r2SCAN meta-GGA run on CaRhF6 (R-3) finished: 300 K effective density of valence-band states N_V = 1.7e+21 cm^-3, ΔE to next VB (same spin) = 0.00 eV, energy offset to the valence-band maximum of the other spin channel = 0.34 eV
r2SCAN meta-GGA run on Ce3NdSm4N8 (R-3m) finished: closest Ce–N contact distance = 2.51 angstrom, closest Sm–N contact distance = 2.52 angstrom, closest Nd–N contact distance = 2.55 angstrom
r2SCAN meta-GGA run on Y3TaN4 (Cmmm) finished: reflectance at 450 nm = 13 %, reflectance at 550 nm = 28 %, reflectance at 633 nm = 68 %, reflectance at 650 nm = 71 %
HSE06 + SOC run on CsLi(NH2)2 (P6222), holes (remark: The holes are so heavy that they may hop rather than move in bands, which the calculation assumes) finished: thermopower at 600 K for a doping level of 1e+18 cm⁻³ = 790 uV/K, thermopower at 600 K for a doping level of 1e+19 cm⁻³ = 591 uV/K, thermopower at 600 K for a doping level of 1e+20 cm⁻³ = 392 uV/K, thermopower at 600 K for a doping level of 1e+21 cm⁻³ = 187 uV/K
HSE06 hybrid DFT run on lithium nitridotungstate (P42/nmc) finished: calculated E_gap = 4.30 eV
r2SCAN meta-GGA run on Y3Ga3Si2 (Cmcm) finished: real part of the dielectric function at 633 nm = 3.8, imaginary dielectric function ε_2(633 nm) = 20
r2SCAN+rVV10 run on Sr4PSe2Br (P2/m) finished: electron DOS mass m_de = 0.51 mₑ, effective density of states in the conduction band at 300 K = 9.2e+18 cm^-3, energy distance from the lowest conduction band to the next = 0.81 eV, effective hole mass = 0.72 mₑ, density-of-states mass m_d* for holes = 1.1 mₑ, 300 K effective density of valence-band states N_V = 2.8e+19 cm^-3
r2SCAN+rVV10 run on KLiUTe3 (Cmcm) finished: energy above the convex hull = 11 meV/atom, atomisation energy per atom = 3.84 eV per atom, density ρ = 5.64 g/cm3, DFT+SOC formation energy = -1.162 eV per atom
r2SCAN+U+rVV10 run on Rb2FeCl4 (I4/mmm) finished: electron DOS mass m_de = 5.0 mₑ, effective density of states in the conduction band at 300 K = 2.8e+20 cm^-3, E(next same-spin CB) − E(lowest CB) = 0.01 eV, effective hole mass = 5.4 mₑ, density-of-states mass m_d* for holes = 6.6 mₑ, 300 K effective density of valence-band states N_V = 4.3e+20 cm^-3
r2SCAN+rVV10 run on Rb2LiSrCl5 (Cmc21) finished: effective mass of electrons along the crystallographic a axis = 0.41 mₑ, electron m* (∥ c) = 0.51 mₑ, electron effective mass along b = 0.60 mₑ
r2SCAN meta-GGA run on Sc2Ni3 (Immm) finished: real part of the dielectric function at 633 nm = -3.2, imaginary dielectric function ε_2(633 nm) = 23
r2SCAN meta-GGA run on rh-indium(III) oxide, temperature: 600 K finished: cubic-to-harmonic force ratio in percent at classical thermal displacements = 23, four-phonon share of heat-carrying phonon scattering in per cent = 9, wave-like tunneling share of κ_L in percent = 6